{"formula": "monoclinic Sr₂Ag₂Ge", "sg": "C2/m, #12", "xc": "r2SCAN", "unscreened plasma energy of free electrons [eV]": 2.13, "least unscreened plasma energy over polarisations [eV]": 1.06, "lowest plasmon [eV]": 9.82, "plasmonic quality −ε1/ε2 at 633 nm": 0.20, "sunlight absorbed by an opaque piece [%]": 46, "daylight through a 10 nm film [%]": 37}